{"compound": "BeCdSi2P4", "space_group": "I-4, no. 82", "method": "r²SCAN", "unit-cell volume (16 atoms) [Å³]": 302.4}
{"compound": "Al2B5N4As3", "space_group": "Imm2, no. 44", "method": "r²SCAN", "unit-cell volume [Å³]": 340.3, "number of formula units Z": 2}